Computed values

Formula & Space group & Functional & Remark & Result \\
\hline
Mn$_{4}$CdO$_{8}$ & R$\bar{3}$m, No. 166 & PBE+U & - & unit-cell volume (hexagonal axes) 517.1 Å³; number of formula units Z 3 \\
Ti$_{2}$MoNi & P4/mmm, No. 123 & SevenNet-0 (machine-learned potential) & - & conventional cell volume 59.44 Å³; number of atoms in the cell 4; volume per atom 14.86 Å³ \\
Ba2CaFeSe6 & C2/m & PET-OMat-S (machine-learned potential) & - & volume of the unit cell (Z = 2) 574.7 Å³; volume per atom 28.73 Å³ \\
RuO2 & P42/mnm & optB88-vdW & - & volume of the conventional unit cell 64.12 Å³; number of atoms in the cell 6 \\
CoNiAg & I4mm & PET-OMat-S (machine-learned potential) & - & conventional cell volume (6 atoms) 79.02 Å³ \\
HgZnSeTe & R3m, No. 160 & rSCAN & - & unit cell volume (hexagonal axes) 347.3 Å³; number of formula units Z 3 \\
AuPd$_{2}$In & P4/mmm, No. 123 & MS0 & - & cell volume (4 atoms) 64.80 Å³; volume per atom 16.20 Å³ \\
Sr$_{3}$MnN$_{3}$ & P6$_{3}$/m, No. 176 & r²SCAN & - & unit-cell volume 268.0 Å³; number of formula units Z 2; volume per atom 19.14 Å³ \\
GaIn$_{3}$N$_{4}$ & Pm, No. 6 & PET-OMAD-S (machine-learned potential) & - & unit cell volume 115.4 Å³; number of formula units Z 1 \\
RhCu$_{4}$Al$_{5}$ & C2/m, No. 12 & HSE & - & conventional cell volume 282.4 Å³; number of atoms in the cell 20 \\
K$_{4}$(H$_{3}$PO$_{4}$)(HSO$_{4}$)$_{2}$(SO$_{4}$) & P1, No. 1 & r²SCAN & - & volume of the unit cell 386.9 Å³; number of atoms in the cell 29 \\
Sc$_{5}$Ga$_{3}$ & P6$_{3}$/mcm, No. 193 & PET-OMat (a learned potential that was trained on PBE), at its own relaxed structure and not DFT's & - & volume of the conventional unit cell 338.1 Å³; number of atoms in the cell 16 \\
Ba$_{4}$MgIn & P4/mmm, No. 123 & r2SCAN+SOC & - & unit cell volume (Z = 1) 295.1 Å³ \\
GdScO$_{3}$ & Cmcm, No. 63 & r²SCAN & - & volume of the unit cell 244.0 Å³; number of formula units Z 4; volume per atom 12.20 Å³ \\
PaScC2 & I4_1/amd, no. 141 & r²SCAN & - & unit cell volume (16 atoms) 240.8 Å³ \\
Cr2HfVN4 & R3m & SevenNet-l3i5 (machine-learned potential) & - & unit cell volume (hexagonal axes) 226.1 Å³; number of formula units Z 3; volume per atom 9.419 Å³ \\
bcc Ag & - & PET-OMAD-S (machine-learned potential) & - & unit-cell volume 33.43 Å³; number of atoms in the cell 2 \\
BaY$_{2}$S$_{2}$ & I4/mmm, No. 139 & LDA & - & unit-cell volume 268.5 Å³; number of formula units Z 2; volume per atom 26.85 Å³ \\
Nd$_{3}$Ga$_{3}$Ge$_{2}$O$_{10}$S$_{3}$ & P$\bar{6}$2c, No. 190 & BEEF-vdW & - & unit cell volume (42 atoms) 670.3 Å³ \\
AgBC$_{4}$P$_{2}$N$_{2}$ & Cmm2, No. 35 & PET-OMAD-S (machine-learned potential) & - & volume of the unit cell (Z = 2) 447.1 Å³; volume per atom 22.35 Å³ \\
Fe$_{2}$Co$_{3}$NiO$_{8}$ & R$\bar{3}$m, No. 166 & GGA-PBE & doubtful & volume of the unit cell (hexagonal axes, 42 atoms) 415.0 Å³; volume per atom 9.881 Å³ \\
Ta$_{4}$Cr$_{3}$ & P6/mmm, No. 191 & r²SCAN & - & conventional cell volume (Z = 1) 107.4 Å³ \\
SrPdB$_{2}$O$_{5}$ & P1, No. 1 & r²SCAN & - & unit cell volume 110.4 Å³; number of formula units Z 1; volume per atom 12.27 Å³ \\
Cu3Rh & Pm-3m & GGA-PBEsol & - & conventional cell volume 48.03 Å³; number of formula units Z 1 \\